Calculated properties

Mo(S2O5)(SO4) in Cc, #9 by r2SCAN+U => mean Bader basin volume (Mo) 10.8 Å³, mean Bader basin volume (S) 10.3 Å³, mean Bader basin volume (O) 15.6 Å³
InTa2F11 in Ibam, #72 by DFT (r2SCAN) => energy above hull 45 meV/atom, cohesive energy 5.23 eV/atom, density 4.47 g/cm³, formation energy with spin-orbit coupling -3.226 eV/atom
MnNi15 in Pm-3m, #221 by DFT (r2SCAN) => net moment 0.80 μB/atom
diindium selenide (In2Se) in R-3m, #166 by BLYP => volume 37.2 Å³/atom
CsKLiBr3 in Cmcm, #63 by r2SCAN+rVV10 => electrons per atom (filled shells, Cs 5p) 6.0, band centre from the valence band top (filled shells, Cs 5p) -6.43 eV, electrons per atom (filled shells, K 3p) 6.0, band centre from the valence band top (filled shells, K 3p) -11.37 eV, electrons per atom (filled shells, Br 4p) 5.8, band centre from the valence band top (filled shells, Br 4p) -0.71 eV
Ca2Ga2SiO6(OH)2 in I-42m by DFT (r2SCAN) => energy above hull 0.0 meV/atom, cohesive energy 5.28 eV/atom, density 3.53 g/cm³
IrAuIn3 in P2 by DFT (r2SCAN) => states at Fermi level with spin-orbit coupling 0.34 per eV per atom
La4PdSe3 in P2/c, #13 by r2SCAN+rVV10 => volume 28.2 Å³/atom